Calculated properties

NaTlBa2Br6 (R3)
functional: r²SCAN
volume: 40 A^3/atom

Tl3Bi(AsO4)2 (P-3m1)
functional: r²SCAN
closest As–O contact distance: 1.66 Å
closest Bi–O contact distance: 2.34 Å
closest Tl–O contact distance: 2.45 Å

Sr3Mg2Cu2P4 (P-3m1)
functional: r²SCAN
effective mass of conduction electrons within the a–b plane: 0.64 m_e
electron mass parallel to the c-axis: 0.96 m_e

KTlNpCl6 (P-31c)
functional: r2SCAN+rVV10
effective mass of conduction electrons within the a–b plane: 28 m_e
electron mass parallel to the c-axis: 30 m_e

La2Pt9In (Cmmm)
functional: r²SCAN
400–700 nm absorption cross section per volume of a sphere in water in the small-particle limit: 15 μm²/μm³
700–1350 nm absorption cross section per volume of a sphere in water in the small-particle limit: 3.8 μm²/μm³

RbHgGaF6 (P312)
functional: HSE06
computed Eg: 5.2 eV

ZrRh5As (P4/mmm)
functional: r²SCAN
plasma frequency: 4.67 eV
rms Fermi velocity ⟨v_F²⟩^(1/2): 4.51 ×10⁵ m/s
resistivity–mean free path product (ρλ): 11.6 ×10⁻¹⁶ Ω m²
plasma frequency along the direction where it is lowest: 4.45 eV
largest intraband plasma frequency: 5.08 eV
product of resistivity and electron mean free path along the most favourable axis: 9.82 ×10⁻¹⁶ Ω m²

nickel thiocyanate (C2/m)
functional: r2SCAN+rVV10
electric field gradient Vzz at Ni: -6.51 ×10²¹ V/m²
ηQ(Ni): 0.05
Ni NQCC (absolute value): 25.5 MHz
highest zero-field quadrupole resonance frequency of the Ni nuclei: 12.7 MHz
electric field gradient Vzz at C: -2.98 ×10²¹ V/m²
ηQ(C): 0.03

RhSF (P3m1), 300 K
functional: r2SCAN+rVV10
κL along a: 53 W m⁻¹ K⁻¹
b-direction phonon thermal conductivity kph: 53 W m⁻¹ K⁻¹
lattice thermal conductivity along the c axis: 3.5 W m⁻¹ K⁻¹

VMoB3 (Cmcm)
functional: r²SCAN
lightness in the CIE L*a*b* color space: 79
a* value: 3
color parameter b*: 9
C*: 9

Ni2CoTe4 (Imma)
functional: r²SCAN
net spin moment: 0.0 μ_B/atom

Rb2CaPaS4 (P2/m)
functional: r2SCAN+rVV10 shifted to the HSE06 gap
computed onset–gap separation (E_onset − E_gap): 0.31 eV
direct absorption edge (α = 10 μm⁻¹): 4.81 eV
direct absorption coefficient at 589 nm: 0.29 per μm
limiting efficiency of a 0.5-micrometre-thick solar cell based on the direct absorption spectrum: 12.3 %

NaLi2PuBr8 (P-1)
functional: r2SCAN+rVV10
spacing between the uppermost valence band and the next one of like spin: 0.00 eV

Li2FeV(PO4)2(OH)2 (P-1)
functional: HSE06
computed Eg: 2.6 eV

Sc6GeTe5 (C2/m)
functional: r²SCAN
formation energy of the most stable exchange antisite pair: 0.48 eV

ordered Cd0.8Zn0.2S0.8Se0.2 (010) surface (Imm2), 4.1 Å thick layer
functional: r2SCAN+D3(BJ)
surface electron affinity (EA): 3.6 eV

Im-3m V(110) on F-43m AlAs(110)
functional: r2SCAN+rVV10
remark: this method failed a lab check: work of separation
W_sep: 3.05 J m⁻²

A15 niobium-germanium, +1.5% strain along [110], no Poisson relaxation
functional: GGA-PBEsol
electronic density of states near the Fermi level (within about 0.2 eV): 1.379 states/eV per atom
ΔE vs. the undeformed cell: 2.475 meV/atom
uniaxial stress (+ tensile, − compressive): 3.678 GPa

LuGaF6 (R-3)
functional: r²SCAN
bulk modulus: 14 GPa

HoAuGe (P63mc), conduction electrons
functional: r2SCAN + spin-orbit coupling
remark: The undoped crystal's own electrons and holes change the coefficient by 10 μV/K or more up to 10²¹ per cm³ at 300 K, up to 10²¹ at 600 K and up to 10²¹ at 900 K, and the second set's often at heavier doping and lower temperature too. Those values hang on the overlap, and on giving electrons and holes the same relaxation time. r2SCAN can close a real gap. In the DFT code and without spin-orbit coupling, HSE06 gives these bands no gap
thermopower at 300 K for a doping level of 1e+18 cm⁻³: -35 uV/K
thermopower at 300 K for a doping level of 1e+19 cm⁻³: -36 uV/K
thermopower at 300 K for a doping level of 1e+20 cm⁻³: -49 uV/K
thermopower at 300 K for a doping level of 1e+21 cm⁻³: -69 uV/K

La2Pd3GaAs4 (P-4m2)
functional: r²SCAN
DOS at the Fermi level: 0.47 per eV per atom

AgVO3·H2O (Pnma), C on O's site, site 4c at 0.12 0.25 0.95, in the growth that favours it most
functional: r2SCAN+rVV10 with HSE06 band edges
formation energy E_f of the defect with charge +2 for a Fermi level at the top of the valence band: 4.12 eV
formation energy E_f of the defect with charge +1 for a Fermi level at the top of the valence band: 5.43 eV
formation energy E_f of the defect with charge 0 for a Fermi level at the top of the valence band: 7.03 eV
formation energy E_f of the defect with charge -1 for a Fermi level at the top of the valence band: 8.92 eV
formation energy E_f of the defect with charge -2 for a Fermi level at the top of the valence band: 11.38 eV

Ti2WS4Se2 (Cm)
functional: rev-vdW-DF2
electronic density of states near the Fermi level (within about 0.2 eV): 0.488 states/eV per atom

V2S5 (P21/m)
functional: BEEF-vdW
remark: doubtful: it includes the strain energy of another functional's geometry
ΔHf: -0.6 eV atom⁻¹

HfNb5Mo4 (P4/mmm)
functional: r²SCAN
absorptive part of the interband relative permittivity at 3 eV: 19
absorptive part of the interband relative permittivity at 5 eV: 20

AmGe(PO4)2 (C2/m)
functional: r²SCAN
ΔE_hull: 89 meV/atom
E_coh per atom: 5.41 eV atom⁻¹
mass per unit volume: 5.66 g/cm^3
SOC-corrected formation energy: -2.413 eV atom⁻¹

stannite Ag2CdGeSe4
functional: r2SCAN + spin-orbit coupling
remark: The undoped crystal's own electrons and holes change the coefficient by 10 μV/K or more up to 10¹⁹ per cm³ at 600 K and up to 10²⁰ at 900 K, and the second set's often at heavier doping and lower temperature too. Those values, of which some even have their sign reversed, hang on the gap, and on giving electrons and holes the same relaxation time. r2SCAN usually makes a gap too narrow. HSE06 gives these bands a gap of 0.81 eV
undoped electrical conductivity over relaxation time at 300 K: 0.0066 ×10¹⁸ per Ω m s
undoped electrical conductivity over relaxation time at 600 K: 0.26 ×10¹⁸ per Ω m s
undoped electrical conductivity over relaxation time at 900 K: 1.1 ×10¹⁸ per Ω m s

K2NaP (P63/mmc)
functional: r2SCAN+rVV10 shifted to the HSE06 gap
static refractive index n(0): 2.44
high-frequency dielectric constant ε∞: 5.93
n(589 nm): 2.92
optical anisotropy Δn in the long-wavelength limit: 0.007
birefringence at 589 nm: 0.085
direct absorption edge (α = 1 μm⁻¹): 1.24 eV

HfIrCu (Cmcm)
functional: r²SCAN
net spin moment: 0.0 μ_B/atom

Cs4VCl6 (P4/mnc)
functional: r2SCAN+U+rVV10
closest V–Cl contact distance: 2.51 Å
closest Cs–Cl contact distance: 3.39 Å

B4NPAs2 (P-4m2)
functional: PET-OMAD-S (machine-learned potential)
lowest optical phonon frequency at Γ (imaginary shown as negative): 51.97 cm-1

Cs3Ga2F9 (P63/mmc)
functional: r²SCAN
ΔHf: -3.0 eV atom⁻¹